BrClN₂Th₂ (space group P2₁/m, #11) was studied in DFT (PBEsol), where its cell volume V (12 atoms) equals 235.7 Å³ and its volume per atom equals 19.64 Å³.
Sc2BeB2C (space group P-6m2) was studied in DFT (r2SCAN), where its volume of the unit cell equals 60.66 Å³ and its number of formula units Z equals 1.
N₆Zn (space group P2₁/c, #14) was studied in r2SCAN+rVV10, where its cell volume V (Z = 4) equals 373.5 Å³.
Within DFT (r2SCAN), AgCoMoSiVZn (space group P1, #1) is found to have a cell volume V (Z = 13) of 1044 Å³.
Within hybrid DFT (HSE06), ordered Cd₀.₂₅Zn₀.₇₅O (space group P-4m2, #115) is found to have a unit cell volume (8 atoms) of 104.2 Å³ and a volume per atom of 13.03 Å³.
Within DFT (r2SCAN), Al₃CoW₂ (space group R-3m, #166) is found to have a cell volume (hexagonal axes, Z = 3) of 243.6 Å³ and a volume per atom of 13.53 Å³.
Within PBE+D3(BJ), AlVO2Se2 (space group P-6m2) is found to have a volume of the unit cell (Z = 1) of 87.46 Å³.
Within PBE+D3(BJ), sphalerite TeZn is found to have a volume of the unit cell (8 atoms) of 225.4 Å³.
Hf₂O₈PbSi (space group Cmm2, #35) was studied in hybrid DFT (HSE06), where its unit cell volume equals 274.3 Å³ and its number of atoms in the cell equals 24.
Within r2SCAN+rVV10, CaY2ZrTe6 (space group C2/m) is found to have a conventional cell volume (40 atoms) of 1336 Å³ and a volume per atom of 33.39 Å³.
Within DFT (r2SCAN), O₁₀Sr₄Tc₃ (space group I4/mmm, #139) is found to have a unit cell volume (34 atoms) of 444.4 Å³.
Ti2VO3(PO4) (space group P1) was studied in r2SCAN+U, where its unit cell volume equals 130.9 Å³ and its number of formula units Z equals 1.
Pd5CuP (space group P4/mmm) was studied in DFT (r2SCAN), where its cell volume V (Z = 1) equals 101.8 Å³ and its volume per atom equals 14.54 Å³.
Within DFT (PBE), Al₂BaSi₂ (space group Pnma, #62) is found to have a unit-cell volume of 472.6 Å³ and a number of formula units Z of 4.
Within DFT (r2SCAN), CrMo₃N₄ (space group P-6m2, #187) (remark: doubtful) is found to have a cell volume V of 75.95 Å³ and a number of formula units Z of 1.
KCuHg(CN)3 (space group R-3m) was studied in r2SCAN+rVV10, where its volume of the unit cell (hexagonal axes, 54 atoms) equals 959.0 Å³ and its volume per atom equals 17.76 Å³.